* CsGdSeS (space group #186): r2SCAN+rVV10 mean atomic volume 30.8 Å³/atom
* NbCuAl (space group I4mm): DFT (r2SCAN) mean Bader charge on niobium atoms 0.42 e, mean Bader charge on copper atoms -1.20 e, mean Bader charge on aluminum atoms 0.78 e
* FeTi2(PO4)3 (space group #167): r2SCAN+U bulk modulus 145 GPa
* RbInSb (space group #12): r2SCAN+rVV10 mean atomic volume 34.9 Å³/atom
* GaSnIrS2 (space group #8): DFT (r2SCAN) static k value 16.2
* Bi3AlO6 (space group #36): r2SCAN shifted to the HSE06 gap + spin-orbit coupling refractive index n along [100] at λ = 589 nm 2.55, n (E ∥ b, λ = 589 nm) 2.51, RI at 589 nm (along c) 2.53
* Mg6PdAg2 (space group #164): DFT (r2SCAN) free-carrier plasma energy without interband screening 7.34 eV, unscreened plasma energy (minimum over polarisation directions) 6.99 eV, lowest plasmon excitation energy 9.89 eV, plasmonic quality factor −ε1/ε2 at 633 nm 0.93, solar energy absorption of an opaque layer 21 %, visible transmittance T_vis at a film thickness of 10 nm 22 %
* RaMgSbH (space group #156): DFT (r2SCAN) hole effective mass (harmonic mean over directions) 0.472 m_0
* Pt3In2As4 (space group #29), no spin: r2SCAN+rVV10 mean atomic volume 19.1 Å³/atom
* Mn2PdS4 (space group #227): DFT (r2SCAN) CIE 1976 lightness 68, CIE 1976 a* coordinate 10, CIE 1976 b* coordinate -3, C* value in CIELAB color space 10
* Sm2O2Te (space group #139): r2SCAN+rVV10 shear modulus of elasticity 44 GPa, E-modulus 112 GPa
* Mg2CdZnTe4 (space group #111), point defect V_{Te}[0], Te-rich: r2SCAN+rVV10 E_form 3.14 eV